DFT results

Crystal  Space group  Functional  Result
Rb$_2$Li$_2$ThO$_4$  C2/m, monoclinic  r2SCAN  Li–O nearest-neighbor distance 1.93 Å; Th–O nearest-neighbor distance 2.30 Å; Rb–O nearest-neighbor distance 2.94 Å
Y$_2$Fe$_2$C$_3$  C2/m, monoclinic  r2SCAN  per-atom electron population of the occupied Y(4d) states 2.0; per-atom electron population of the occupied Fe(3d) states 6.6; E$_F$-referenced center of mass of the occupied Fe 3d partial DOS -3.01 eV; per-atom electron population of the occupied C(2p) states 3.3; E$_F$-referenced center of mass of the occupied C 2p partial DOS -3.73 eV